Simulation summary

compound & space group & system & method & remark & result \\
\hline
Mg8B5N10I & Imma & N on B's site, site 8h at 0 0.04 0.65, in the growth that favours it most & r2SCAN with HSE06 band edges & further charges may be stable & formation energy with Fermi level in mid gap 3.92 eV \\
TiPdGe/ZnO(0001) Schottky contact & - & - & r2SCAN with HSE06 band edges & this method failed its lab check & electron barrier -0.63 eV; hole barrier 3.13 eV \\